{"formula": "Zr3Ti3NiAs2", "sg": "P-62m", "xc": "DFT (r2SCAN)", "number of 4d electrons per zirconium atom in filled states": 3.3, "zirconium 4d band centre (filled states only, Fermi level at zero) [eV]": -1.94, "number of 3d electrons per titanium atom in filled states": 2.9, "titanium 3d band centre (filled states only, Fermi level at zero) [eV]": -1.38, "number of 3d electrons per nickel atom in filled states": 8.7, "nickel 3d band centre (filled states only, Fermi level at zero) [eV]": -2.68}
{"formula": "Ga2PAs", "sg": "Cm", "case": "+2% equibiaxial strain in (010)", "xc": "DFT (r2SCAN)", "cell volume per atom [Å3/atom]": 22.1}